TaOs₄Al₃ (space group Pmma) by DFT-r2SCAN → shear modulus 139 GPa, modulus of elasticity 355 GPa
CaZrGeO5 (space group P-1), electrons by HSE06 + SOC → Seebeck coefficient at 900 K and a carrier concentration of 1e+18 cm⁻³ -561 μV K⁻¹, Seebeck coefficient at 900 K and a carrier concentration of 1e+19 cm⁻³ -364 μV K⁻¹, Seebeck coefficient at 900 K and a carrier concentration of 1e+20 cm⁻³ -179 μV K⁻¹, Seebeck coefficient at 900 K and a carrier concentration of 1e+21 cm⁻³ -58 μV K⁻¹
Mg₂Nb₂CSe₂Cl₂ (space group P-3m1) by optB86b-vdW → calculated Eg 0.00 eV
VMo₂S₄ (space group C2/m), +1.2% [001] uniaxial strain by DFT-PBEsol → longest S–neighbour distance in the first coordination sphere 2.557 Å, average transverse strain -0.332 %
Y₂ZrIn (space group P4/mmm) by DFT-r2SCAN → partial DOS of Y 4d states at EF per eV and Y atom 0.70, partial DOS of Zr 4d states at EF per eV and Zr atom 0.64, partial DOS of In 5s states at EF per eV and In atom 0.019, partial DOS of In 5p states at EF per eV and In atom 0.35
KCaAsCl6 (space group P312) by r²SCAN+rVV10 shifted to the HSE06 gap → long-wavelength index of refraction 1.86, high-frequency dielectric constant ε∞ 3.46, n(589 nm) 1.92, long-wavelength birefringence 0.022, optical birefringence at 589 nm 0.026, Abbe value 19
SrAu9Al3 (space group C2/m) by DFT-r2SCAN → density of electronic states at εF 0.30 per eV per atom
In₂TiO₅ (space group Cmcm) by DFT-PBEsol → electron band mass 0.42 m0
Ru3Rh (space group P63/mmc) by DFT-r2SCAN → number of electrons in occupied 4d states per Ru atom 7.1, band center ε_4d − EF of occupied Ru states -3.33 eV, number of electrons in occupied 4d states per Rh atom 8.1, band center ε_4d − EF of occupied Rh states -3.65 eV
InSbSe (space group Cm), S on Se's site, site 2a at 0.42 0 0.74, in the growth that favours it most by r²SCAN+rVV10 with HSE06 band edges → formation energy ΔEf with the Fermi level at the center of the bandgap 0.07 eV
TaV₄Sb₄ (space group I4/m), antimony-121 Mössbauer spectra by DFT-r2SCAN → δ(Sb) relative to InSb 0.33 mm/s
In₃GaSb₄ (space group P-43m) by r²SCAN+rVV10 → pressure coefficient of the highest-frequency mode 6.5 cm-1/GPa, γi of the highest-frequency mode 1.54, minimum mode Grüneisen parameter for frequencies at or above 50 cm-1 1.2, B0 47 GPa
VAgSb (space group P4/nmm) by r²SCAN + SOC → orbital moment per V atom (M ∥ c) -0.010 Bohr magnetons
Sr2CoPtO6 (space group P21/c) by r²SCAN+U → site-projected magnetic moment of Co 2.91 Bohr magnetons, site-projected magnetic moment of Pt 0.42 Bohr magnetons
Zn2P2S6 (space group R-3) by r²SCAN + SOC → spin-splitting energy ΔE (VB) 0.00 meV, spin-splitting parameter α of the valence band 0.00 eV Å, spin splitting ΔCB 0.00 meV, conduction-band spin-splitting coefficient α 0.00 eV Å
I-42m Cu2CdGeSe4(001) on P-4m2 Si3Ge(110) [diamond structure (100)] by r²SCAN+rVV10 → shortest interfacial contact distance 2.29 Å, interface dipole potential step ΔV -0.17 eV